DFT results

| compound | space group | theory | σ_abs/V for a small spherical nanoparticle in water at λ = 400–700 nm [μm²/μm³] | σ_abs/V for a small spherical nanoparticle in water at λ = 700–1350 nm [μm²/μm³] |
|---|---|---|---|---|
| BaRh2In2 | Fddd | DFT (r2SCAN) | 21 | 5.0 |
| RhIn6Bi2 | P-62m | r2SCAN+rVV10 | 11 | 3.0 |
| Hf2Pd3Zn2 | C2/m | DFT (r2SCAN) | 21 | 5.7 |
| SrRhO2 | Cmcm | DFT (r2SCAN) | 13 | 5.1 |
| Mg6RhGa2 | P-62m | DFT (r2SCAN) | 12 | 3.3 |
| Sr2Cu4BiAs3 | P-4m2 | DFT (r2SCAN) | 14 | 8.9 |
| Mg2Ni6B | Fm-3m | DFT (r2SCAN) | 23 | 3.9 |
| Mg3Rh2Ag | Cmmm | DFT (r2SCAN) | 23 | 4.6 |
| BaSr2CaAu | P4/mmm | DFT (r2SCAN) | 47 | 9.2 |
| ScHfGe2 | Amm2 | DFT (r2SCAN) | 13 | 5.3 |
| ScTiCu4ZnGa | P4/mmm | DFT (r2SCAN) | 16 | 6.5 |
| Ni6ZnB2 | Immm | DFT (r2SCAN) | 18 | 4.2 |
| CaMg4Zn2 | P42/mnm | DFT (r2SCAN) | 14 | 2.6 |
| LaIn4SnS8 | R3m | r2SCAN+rVV10 | 6.3 | 2.8 |
| Sr3Ni6Sb4As2 | Immm | DFT (r2SCAN) | 24 | 7.0 |
| Ba2FeO4 | I4/mmm | r2SCAN+U | 9.4 | 10 |
| Y4C2BiS | P-6m2 | DFT (r2SCAN) | 21 | 7.7 |
| ThIrIn5 | P4/mmm | DFT (r2SCAN) | 15 | 6.2 |
| Ni5Ir3 | P4/mmm | DFT (r2SCAN) | 9.6 | 2.2 |
| Sc2Ni12Si7 | P-3 | DFT (r2SCAN) | 17 | 5.9 |
| Ba3Pd4Bi2 | C2/m | r2SCAN+rVV10 | 18 | 6.2 |
| Pt2CuAg | R-3m | DFT (r2SCAN) | 19 | 3.6 |
| vanadium metal | Fddd | DFT (r2SCAN) | 10 | 4.1 |
| In2Sn5Bi2 | C2/m | r2SCAN+rVV10 | 5.7 | 1.7 |
| La4PTeS2 | P2/m | r2SCAN+rVV10 | 14 | 25 |
| Mg2HfIn | P4/mmm | DFT (r2SCAN) | 16 | 5.1 |
| Y8Ge3Te4S | R-3m | r2SCAN+rVV10 | 14 | 6.0 |
| La2MnAuC | P4/mmm | DFT (r2SCAN) | 24 | 6.9 |
| Sc2Ir5InB2 | P4/mbm | DFT (r2SCAN) | 11 | 4.0 |
| Mg4IrGe | C2/c | DFT (r2SCAN) | 17 | 5.4 |
| LaCoRh2B | P4/mmm | DFT (r2SCAN) | 13 | 3.3 |
| SrRhGa11 | C2/m | DFT (r2SCAN) | 8.3 | 2.5 |